Computed values

| formula | symmetry | method | remark | result |
|---|---|---|---|---|
| N$_3$PTi | Amm2, no. 38 | DFT (PBEsol) | - | unit-cell volume (Z = 2) 127.2 Å³ |
| GeNiPdSi | P4mm, no. 99 | PET-OMat-S (machine-learned potential) | - | unit cell volume 55.60 Å³; number of formula units Z 1 |
| Cs$_4$K$_2$Rb$_2$S$_3$Se | Fmm2, no. 42 | DFT (PBEsol) | - | cell volume 1946 Å³; number of atoms in the cell 48; volume per atom 40.54 Å³ |
| BaB6 | Pm-3m | LAK | - | cell volume V (7 atoms) 79.03 Å³ |
| RhSn2 | Fddd | r2SCAN meta-GGA | - | volume of the unit cell (Z = 16) 965.9 Å³; volume per atom 20.12 Å³ |
| AlLaPb | I4$_1$md, no. 109 | PET-MAD-S 1.6 (machine-learned potential) | - | volume of the unit cell 334.5 Å³; number of atoms in the cell 12 |
| Gd2Pd4Si3Ge | Amm2 | DFT (PBEsol) | - | cell volume 341.6 Å³; number of formula units Z 2 |
| MgPPt$_5$ | P4/mmm, no. 123 | MS-B86bl | - | volume of the conventional unit cell 104.8 Å³; number of formula units Z 1; volume per atom 14.97 Å³ |
| Hg$_4$Se$_3$Te | P$\bar{4}$3m, no. 215 | DFT (PBEsol) | - | volume of the conventional unit cell 243.0 Å³; number of formula units Z 1 |
| CoNiPt | P2/m, no. 10 | PET-OMat-S (machine-learned potential) | - | unit cell volume (Z = 2) 75.71 Å³ |
| Ag4SnSiS2Te4 | Cm | r2SCAN meta-GGA | - | cell volume V 682.6 Å³; number of formula units Z 2 |
| LiCa4Tl3 | R-3m | r2SCAN meta-GGA | - | conventional cell volume (hexagonal axes) 688.6 Å³; number of atoms in the cell 24 |
| H$_2$TeTl$_2$ | R$\bar{3}$m, no. 166 | r2SCAN+rVV10 | - | unit cell volume (hexagonal axes) 361.2 Å³; number of formula units Z 3 |
| Mg$_3$Pb$_4$S$_7$ | R$\bar{3}$m, no. 166 | PET-MAD-S 1.6 (machine-learned potential) | - | cell volume V (hexagonal axes) 951.8 Å³; number of atoms in the cell 42 |
| BiMgY$_2$ | P4/mmm, no. 123 | r2SCAN+rVV10 | - | cell volume V 109.8 Å³; number of formula units Z 1 |
| HgPd$_3$ | I4/mmm, no. 139 | r2SCAN meta-GGA | - | unit cell volume 129.0 Å³; number of formula units Z 2 |
| Cu$_{28}$La$_3$O$_{48}$Si | P1, no. 1 | r2SCAN+U | - | cell volume 779.2 Å³; number of formula units Z 1 |
| BPt$_2$Rh$_4$Sn$_2$ | I4/mmm, no. 139 | r2SCAN meta-GGA | - | unit-cell volume 264.6 Å³; number of atoms in the cell 18; volume per atom 14.70 Å³ |
| VPdSi2 | P4/mmm | r2SCAN meta-GGA | - | unit cell volume (4 atoms) 52.95 Å³ |
| Cu$_2$MgSnTe$_4$ | I$\bar{4}$, no. 82 | SCAN | - | cell volume 472.2 Å³; number of atoms in the cell 16 |
| AuSr$_2$Te | Cmcm, no. 63 | r2SCAN+rVV10 | - | unit-cell volume 533.8 Å³; number of formula units Z 4; volume per atom 33.36 Å³ |
| La2Ni2Ga3Al | Amm2 | MACE-MPA-0 (machine-learned potential) | - | conventional cell volume 324.2 Å³; number of atoms in the cell 16; volume per atom 20.26 Å³ |
| C15 Ir$_2$U | - | optPBE-vdW | doubtful | unit-cell volume 432.8 Å³; number of formula units Z 8 |
| ClCs | F$\bar{4}$3m, no. 216 | PET-MAD-S 1.6 (machine-learned potential) | - | unit cell volume (Z = 4) 460.3 Å³; volume per atom 57.54 Å³ |